DFT results

r2SCAN+U gives Cr8O21 in P-1, no. 2 a shear modulus of 17.0 GPa, a Young's modulus of 42.7 GPa, a Poisson ratio of 0.26, a density of 3.08 g/cm³, a hydrostatic bulk modulus of 24.5 GPa and a universal anisotropy index of 2.8. DFT-HSE06 predicts that In7Se10 in R32, no. 155 has a computed band gap of 1.97 eV. HSE06+D3 predicts that Sn2S3Te in C2/m, no. 12 has a lattice constant a of 12.78 Å, a lattice constant b of 7.509 Å, a lattice constant c of 9.097 Å, a density of 4.904 g/cm³, a mean distance to the nearest neighbour of 2.619 Å and a β of the conventional cell of 134.3 °. DFT-r2SCAN gives Si substituting for Ga (5-fold site) in EuCuGa3 in I4mm (1 in 15) (remark: not the ground state) a density of states within about 0.4 eV of the Fermi level of 1.275 states/eV per atom, a spin polarisation near the Fermi level of 74.81 %, a net spin moment of the cell of 34.4 μB and a largest spin moment on one atom of 6.792 μB.